When indium zinc sulfide (ZnIn2S4) (Imma) is calculated with PBE, the volume of the conventional unit cell (Z = 4) is 624.7 Å³. We ran r²SCAN+U on Cr1 O7 Sb1 Tb2 (Imma) and found that its cell volume V (Z = 4) is 532.8 Å³ and its volume per atom is 12.11 Å³. When the Sr-Bi compound Sr5Bi3 (P63/mcm) is calculated with r2SCAN, the volume of the conventional unit cell (Z = 2) is 618.2 Å³. We ran GFN1-xTB (tight binding) on Hf1 S2 Se6 Zr3 (Pm) (remark: doubtful: it relaxed to a cell whose proportions differ from the given one's by over 8%) and found that its unit cell volume is 288.3 Å³ and its number of formula units Z is 1. We ran PBEsol on In3GaSb4 (P-43m) and found that its conventional cell volume is 262.4 Å³, its number of formula units Z is 1 and its volume per atom is 32.80 Å³. When the titanium tantalum molybdenum silicide Ti2TaMoSi4 (Pmm2) is calculated with PET-OMAD-S (machine-learned potential), the unit-cell volume is 117.3 Å³ and the number of formula units Z is 1. We ran r²SCAN+rVV10 on the calcium bismuth nitride Ca7Bi3N2 (Cmmm) and found that its unit cell volume is 591.8 Å³, its number of atoms in the cell is 24 and its volume per atom is 24.66 Å³. When Ba2FeCu3Ga10 (Cm) is calculated with HSE06, the cell volume (Z = 2) is 601.6 Å³. When the Sc-Pt compound Sc2Pt (I4/mcm) is calculated with PBE, the cell volume V is 505.7 Å³, the number of atoms in the cell is 24 and the volume per atom is 21.07 Å³. When the V-Cu compound VCu3 (Fm-3m) is calculated with r2SCAN, the unit cell volume (16 atoms) is 190.4 Å³ and the volume per atom is 11.90 Å³. When Mg4RhCu3 (P4/mmm) is calculated with LDA, the unit cell volume is 115.1 Å³ and the number of atoms in the cell is 8. When Ba1 Br1 S1 (Immm) is calculated with PBEsol, the conventional cell volume is 406.5 Å³, the number of atoms in the cell is 12 and the volume per atom is 33.87 Å³.